Simulation summary

PET-MAD-S 1.6 (machine-learned potential) predicts that TiWN (space group P4/nmm) has a cell volume V of 71.76 Å³ and a number of atoms in the cell of 6. PBEsol gives cesium dihydrogen phosphate (CsH2PO4) (space group P2_1/m) a cell volume V of 231.5 Å³ and a number of atoms in the cell of 16. PBEsol gives Fe4Ni3Pt3Cu2 (space group I4/mmm) a cell volume V (24 atoms) of 290.6 Å³. PBEsol predicts that SnGe3Se4 (space group R3m) has a cell volume V (hexagonal axes) of 559.2 Å³, a number of atoms in the cell of 24 and a volume per atom of 23.30 Å³.